Computed values

| formula | space group | functional | lowest cell-doubling phonon frequency (r2SCAN, negative if imaginary) [1/cm] | maximum Γ-point phonon frequency ω_max (r²SCAN, no non-analytic term correction) [1/cm] | r2SCAN wavenumber of the lowest Γ-point optical phonon (negative when imaginary) [1/cm] | mode-averaged phonon frequency ω_avg from the r2SCAN meta-GGA [1/cm] | E_ZPE (r2SCAN) [meV atom⁻¹] | upper bound over lower bound of the lowest forbidden phonon frequency range (DFT-r2SCAN, 1 if there is none) |
|---|---|---|---|---|---|---|---|---|
| CsAgSe | P6_3/mmc | r2SCAN+rVV10, harmonic | 26 | 150 | 44 | 88 | 16.4 | 1.24 |